{"formula": "Ni2PdTe4", "sg": "Fd-3m", "xc": "DFT-PBEsol", "unit cell volume (Z = 8) [Å³]": 1245}
{"formula": "Ta3Ru", "sg": "Fm-3m", "xc": "DFT-PBEsol", "unit cell volume (Z = 4) [Å³]": 261.2}
{"formula": "BiP₂O₆F", "sg": "P-1, #2", "xc": "r²SCAN+rVV10", "unit cell volume [Å³]": 262.8, "number of atoms in the cell": 20, "volume per atom [Å³]": 13.14}
{"formula": "NbP", "sg": "I4₁md, #109", "xc": "DFT-PBEsol", "unit cell volume [Å³]": 124.3, "number of atoms in the cell": 8, "volume per atom [Å³]": 15.54}
{"formula": "USb2", "sg": "P4/nmm", "xc": "DFT (r2SCAN)", "unit cell volume (6 atoms) [Å³]": 167.8}
{"formula": "Hf₄ZnGa", "sg": "I422, #97", "xc": "DFT-PBEsol", "unit cell volume (Z = 2) [Å³]": 226.8}
{"formula": "ZrHfO4", "sg": "P21212", "xc": "SevenNet-l3i5 (machine-learned potential)", "unit cell volume (12 atoms) [Å³]": 152.4}
{"formula": "BaSrZnCd₃Al₂Si₂", "sg": "P1, #1", "xc": "r²SCAN+D3(BJ)", "unit cell volume [Å³]": 226.3, "number of formula units Z": 1, "volume per atom [Å³]": 22.63}
{"formula": "Cd₂SeTe", "sg": "R3m, #160", "xc": "WC", "unit cell volume (hexagonal axes) [Å³]": 370.8, "number of atoms in the cell": 12}
{"formula": "Ca₁₁GaSb₉", "sg": "Iba2, #45", "xc": "r²SCAN+rVV10", "unit cell volume (Z = 4) [Å³]": 2444, "volume per atom [Å³]": 29.09}
{"formula": "CaMg2Se3", "sg": "P-3m1", "xc": "DFT (r2SCAN)", "unit cell volume [Å³]": 133.5, "number of atoms in the cell": 6}
{"formula": "C16H12Cl4N2", "sg": "P21/c", "xc": "r²SCAN+rVV10", "unit cell volume (Z = 2) [Å³]": 763.6, "volume per atom [Å³]": 11.23}